Calculated properties

Within r2SCAN, BaInGa2Sn (space group Imm2) is found to have an occupation n_5p per Ba atom of 5.9, an EF-referenced center of mass of the occupied Ba 5p partial DOS of -14.44 eV, an occupation n_5s per In atom of 1.2, an EF-referenced center of mass of the occupied In 5s partial DOS of -5.76 eV, an occupation n_5p per In atom of 2.1 and an EF-referenced center of mass of the occupied In 5p partial DOS of -3.70 eV.
Within r²SCAN+rVV10 with HSE06 band edges, the rhombohedral NaYS2 (10-14)/cubic BaSnO3 (100) heterojunction is found to have a valence band offset ΔEv (positive if lower in BaSnO3) of 1.64 eV and a conduction band offset ΔEc (positive if lower in BaSnO3) of 2.24 eV.
Within r²SCAN+rVV10, BaCeCuS3 (space group Cmcm) is found to have an electric field gradient Vzz at Ba of 3.30 ×10²¹ V/m², an EFG asymmetry (Ba) of 0.26, an unsigned quadrupole coupling constant (QCC) of Ba of 18.8 MHz, a frequency of the uppermost Ba NQR line of 9.51 MHz, an electric field gradient Vzz at Cu of -1.87 ×10²¹ V/m² and an EFG asymmetry (Cu) of 0.19.
Within r²SCAN, without spin-orbit coupling, over all directions, In6Se7 (space group P2_1/m) is found to have an electron band mass of 0.35 mₑ.
Within r²SCAN+rVV10, a β-NaN3 (01-12)/orthorhombic ScAlO3 (001) stack is found to have a work of interfacial separation of 1.08 J m-2, a shortest film–substrate distance of 2.22 angstrom and a dipole-induced potential shift at the interface of -1.83 eV.
Within r2SCAN, RbLiZn2O3 (space group P4_2/mnm) is found to have an elastic modulus c11 of 123 GPa, an elastic modulus c12 of 63.2 GPa, an elastic modulus c13 of 53.7 GPa, an elastic modulus c33 of 156 GPa, an elastic modulus c44 of 37.2 GPa and an elastic modulus c66 of 39.1 GPa.
Within rev-vdW-DF2, tetraarsenic triselenide (space group R-3m) (under an applied pressure of 1.5 GPa) is found to have a wavenumber of the lowest-lying optical phonon at the Brillouin zone centre (negative if imaginary) of 43.32 cm⁻¹.
Tl2Mn3F8 (space group C2/m) was studied in r²SCAN+U, where its modulus of rigidity equals 10 GPa and its Young's modulus E equals 27 GPa.